Task: estimate the r²SCAN+rVV10 result for In (P6_3/mmc, no. 194).
Answer: conventional cell volume 103.4 Å³ and number of atoms in the cell 4

Q: What does r2SCAN give for Fr2K2OBrCl (I4mm, no. 107)?
A: The conventional cell volume is 499.9 Å³ and the number of atoms in the cell is 14.

Q: What does r²SCAN+rVV10 give for Ag2CdSnSe3S (Cm)?
A: The conventional cell volume (16 atoms) is 425.9 Å³.

Q: What does PBE give for titanium copper arsenide (TiCuAs) (P6_3/mmc, no. 194)?
A: The conventional cell volume (6 atoms) is 91.16 Å³.

Task: estimate the PBEsol result for rubidium gold chloride (Rb4AuCl3) (Pm-3m, no. 221).
Answer: conventional cell volume (8 atoms) 291.2 Å³

Task: estimate the r2SCAN result for MgCo6P4 (P-6m2).
Answer: conventional cell volume 122.1 Å³, number of atoms in the cell 11 and volume per atom 11.10 Å³

Q: What does PBEsol give for FeCoPt (P-6m2)?
A: The conventional cell volume is 37.38 Å³ and the number of atoms in the cell is 3.

Q: What does LDA give for BiGaO2S (P4mm)?
A: The conventional cell volume is 78.97 Å³ and the number of formula units Z is 1.

Q: What does r²SCAN+rVV10 give for Tl3US4 (Cmmm)?
A: The conventional cell volume is 445.1 Å³ and the number of formula units Z is 2.

Task: estimate the GFN1-xTB (tight binding) result for W3S4Se2 (P3m1) (remark: doubtful: it relaxed to a cell whose proportions differ from the given one's by over 8%).
Answer: conventional cell volume 162.5 Å³, number of formula units Z 1 and volume per atom 18.06 Å³

Q: What does r2SCAN give for NaLiMgCl4 (P2/m)?
A: The conventional cell volume (7 atoms) is 151.7 Å³.

Q: What does PBEsol give for RhCu (P4mm)?
A: The conventional cell volume is 75.34 Å³, the number of formula units Z is 3 and the volume per atom is 12.56 Å³.